compound, space group, case, method, upper cut-off frequency enclosing 50% of the integrated spectral thermal conductivity κ(ω) for 100 nm grains [1/cm], upper cut-off frequency enclosing 90% of the integrated spectral thermal conductivity κ(ω) for 100 nm grains [1/cm]
LaPtO3, Pbcm, at 300 K, r2SCAN, 67, 264
Bi2PdO4, P4/ncc, at 600 K, r2SCAN, 40, 170
Sr3TaAs3O, Pnma, at 600 K, r2SCAN+rVV10, 46, 93
BaPr2CoS5, I4/mcm, at 600 K, r2SCAN, 46, 152
GaTiSbO6, P4_2nm, at 600 K, r2SCAN, 106, 288
CaTi2O5, Pmmn, at 300 K, r2SCAN, 119, 455